Simulation summary

r²SCAN predicts that Fe2Co2Si (R-3m, rhombohedral) (constrained to the Fe2Co2Al lattice) has a net magnetic moment of 1.71 μB/atom.

r²SCAN+rVV10 predicts that MnH2Se2 (C2/m, monoclinic) has a net magnetic moment of 0.60 μB/atom.

r²SCAN gives VMo2 (P-3m1, trigonal) a net magnetic moment of 0.00 μB/atom.

revPBE gives zircon-type YbPO4 a net magnetic moment of 0.17 μB/atom.